First-principles data

monoclinic Ge2 Na6 S7 [No. 15], holes / r²SCAN + SOC (remark: The holes are so heavy that they may hop rather than move in bands, which the calculation assumes) / Seebeck coefficient (1e+18 cm⁻³ doping, 300 K): 701 uV/K / Seebeck coefficient (1e+19 cm⁻³ doping, 300 K): 503 uV/K / Seebeck coefficient (1e+20 cm⁻³ doping, 300 K): 305 uV/K / Seebeck coefficient (1e+21 cm⁻³ doping, 300 K): 119 uV/K
trigonal Al2 Ba1 O8 Ti2 [No. 147], conduction electrons / r²SCAN + SOC (remark: The electrons are so heavy that they may hop rather than move in bands, which the calculation assumes) / Seebeck coefficient (1e+18 cm⁻³ doping, 300 K): -832 uV/K / Seebeck coefficient (1e+19 cm⁻³ doping, 300 K): -634 uV/K / Seebeck coefficient (1e+20 cm⁻³ doping, 300 K): -435 uV/K / Seebeck coefficient (1e+21 cm⁻³ doping, 300 K): -236 uV/K